Computed values

Calculations on orthorhombic Ni₂SrSi₂ (Fddd) with DFT-r2SCAN yield a unit-cell volume (40 atoms) of 692.0 Å³.